Computed values

Within HSEsol, CdIn4I6 (P4/mnc, tetragonal) is found to have a formation energy from the elements of -0.54 eV/atom.
Within r2SCAN+rVV10, GaSiAsS (P3m1, trigonal) is found to have a formation energy from the elements of -0.42 eV/atom.
CoNiSn6 (C2/m) was studied in DFT (r2SCAN), where its elastic tensor component C46 equals 6.4 GPa.
BaScCr2O8 (P-3m1, trigonal) was studied in r2SCAN+U, where its 5d-projected local density of states at the Fermi level per eV per barium atom equals 0.039, its 3d-projected local density of states at the Fermi level per eV per scandium atom equals 0.27, its 3d-projected local density of states at the Fermi level per eV per chromium atom equals 1.21 and its 2p-projected local density of states at the Fermi level per eV per oxygen atom equals 0.24.
Sr3BiO (Pm-3m, cubic) was studied in HSEsol, where its DOS within ~0.2 eV of EF equals 0.470 states/eV per atom.
Within r2SCAN+rVV10, KGaBr6 (P1) is found to have an electron effective mass at 23° from [101] of 1.1 mₑ, an effective mass of electrons (9° from the normal to the a–c plane) of 13 mₑ and an electron effective mass at 5° from [10−1] of 42 mₑ.
SrNb2S6 (C2/m, monoclinic) was studied in SevenNet-0 (machine-learned potential), where its lowest zone-center optical phonon frequency (negative if imaginary) equals -29.16 1/cm.
Sc8In2AlGa (Imm2, orthorhombic) was studied in hybrid DFT (HSE06), where its DOS within ~0.4 eV of EF equals 0.854 states/eV per atom and its excess enthalpy over a mechanical mixture of P-6m2 Sc4InAl and P-6m2 Sc4InGa equals -2.871 meV atom⁻¹.
Within HSE06 + SOC, AlxGa1−xN (x = 0.375)/In0.25Al0.4375Ga0.3125N grown on GaN(10−10) (remark: this method failed a lab check: barrier for holes) is found to have a VBM of Al0.375Ga0.625N relative to In0.25Al0.4375Ga0.3125N of -0.316 eV.
the boron arsenide (001)/TaPd3 interface was studied in r2SCAN with HSE06 band edges (remark: this method failed its lab check), where its Schottky barrier height for electrons equals 1.49 eV and its Schottky barrier height for holes equals 0.27 eV.
Within DFT (r2SCAN), KTl3Be2F8 (P-3m1, trigonal) is found to have an average atomic basin volume of potassium from Bader analysis of 17.9 Å³, an average atomic basin volume of thallium from Bader analysis of 29.0 Å³, an average atomic basin volume of beryllium from Bader analysis of 1.3 Å³ and an average atomic basin volume of fluorine from Bader analysis of 15.4 Å³.
Within r2SCAN+U+rVV10, NiReF6 (P-1, triclinic) is found to have an energy above the convex hull of 200 meV atom⁻¹, a volumetric mass density of 5.63 g/cm3 and a ΔHf (incl. SOC) of -2.094 eV/atom.
As substituting for Si at the NiSi(212)/Si(001) interface (2D concentration of 1.69×10¹⁴ atoms per cm²) was studied in DFT (r2SCAN) (remark: a nearly equal site gives another shift; an idealized interface; this method failed its lab check), where its electron Schottky barrier height equals 0.26 eV and its Schottky barrier height to p-type material, φBp equals 0.52 eV.
Cs4LaNp3O12 (I4/mmm, tetragonal) was studied in r2SCAN+U, where its net spin moment equals 0.00 μB per atom.
Within DFT (r2SCAN), Pb2Sb2O7 (Ima2) is found to have a calculated volume deformation potential of the minimum direct band gap of -2.35 eV and a bulk modulus (K) of 126 GPa.
Ba6Au3Bi (P21/m, monoclinic) was studied in DFT (r2SCAN), where its distance between the nearest barium and gold atoms equals 3.23 angstrom and its distance between the nearest barium and bismuth atoms equals 3.58 angstrom.
Hf2NbMn (P4/mmm, tetragonal) was studied in DFT (r2SCAN), where its average atomic basin volume of hafnium from Bader analysis equals 17.6 Å³, its average atomic basin volume of niobium from Bader analysis equals 21.8 Å³ and its average atomic basin volume of manganese from Bader analysis equals 19.4 Å³.
Within r2SCAN+rVV10, amorphous Si76Zr24 oxynitride with 25% N (remark: a learned potential made the glass) is found to have a specific mass of 3.17 g/cm3.
Within DFT (r2SCAN), Ga2SbNAs2 (P3m1) is found to have a DOS within ~0.4 eV of EF of 0.270 states/eV per atom.
GeSi2As3 (C2/m, monoclinic) (at T = 600 K) was studied in r2SCAN+rVV10, where its ω at 50% κph accumulation equals 57 1/cm and its ω at 90% κph accumulation equals 117 1/cm.
VWCr2 (P4/mmm, tetragonal) was studied in DFT (r2SCAN), where its saturation magnetization equals 0.15 T and its spin polarisation at the Fermi level equals -41 %.
Within the study of a defect in DD-RSH-CAM (with r2SCAN+rVV10's lattice and size correction), N_i in Cd4Te6O13Cl6 (P-1, triclinic) is found to have a donor level below the CBM (DD-RSH-CAM) of 3.58 eV, an EA − E_VBM of the defect (DD-RSH-CAM) of 2.96 eV and a deepest defect level from the nearest band edge (DD-RSH-CAM) of 2.87 eV.
Sr8Ag2Al (Cm, monoclinic) was studied in DFT (r2SCAN), where its distance between the nearest strontium and silver atoms equals 3.32 angstrom and its distance between the nearest strontium and aluminum atoms equals 3.47 angstrom.
Within DFT (r2SCAN), Ba4PtSn (C2/c, monoclinic) is found to have a total spin moment (SOC included) of 0.37 μB per formula unit.
Within DFT (r2SCAN), MgS (F-43m, cubic) is found to have a shear modulus of 21.2 GPa and an elastic modulus (E) of 56.9 GPa.
Within r2SCAN+U, SrCoAsO6 (P312, trigonal) is found to have an electric field gradient Vzz at O of -9.61 ×10²¹ V/m², an asymmetry parameter η of the O EFG tensor of 0.93, an O NQCC (absolute value) of 5.95 MHz and a highest-frequency O NQR line of 1.59 MHz.
Within DFT (r2SCAN), a (101)-oriented surface of Ba2Re2O9 (Pnma, orthorhombic) is found to have a surface formation energy of 0.38 J/m^2.
A randomly mixed alloy of CaCuRhSi2 (I4/mmm, tetragonal) was studied in DFT (r2SCAN), where its ΔH_mix equals 35.2 meV atom⁻¹, its interaction parameter Ω equals 0.352 eV per shared site, its volumetric mass density equals 5.33 g/cm3 and its relative excess volume V^E/V_Vegard equals 0.3 %.
BaCu(CO3)2 (P-1) was studied in r2SCAN+U, where its energy above the convex hull equals 23 meV atom⁻¹ and its volumetric mass density equals 4.13 g/cm3.
Al0.125Ga0.875As0.375P0.625/In0.25Al0.6875Ga0.0625As0.375P0.625 grown on GaAs(001) was studied in HSE06 + SOC, where its CBM of In0.25Al0.6875Ga0.0625As0.375P0.625 relative to Al0.125Ga0.875As0.375P0.625 equals -0.095 eV, its VBM of Al0.125Ga0.875As0.375P0.625 relative to In0.25Al0.6875Ga0.0625As0.375P0.625 equals 0.390 eV, its calculated bandgap of Al0.125Ga0.875As0.375P0.625 equals 1.717 eV and its calculated bandgap of In0.25Al0.6875Ga0.0625As0.375P0.625 equals 2.013 eV.
Pb2TeBr2 (P-3m1, trigonal) was studied in r2SCAN+rVV10, where its mean atomic volume equals 34.8 Å³ per atom.
thenardite-type Ag2SO4 was studied in revTPSS, where its formation energy from the elements equals -0.75 eV/atom. Experimentally, it has a formation enthalpy of -715 kJ/mol (orthorhombic, 298 K).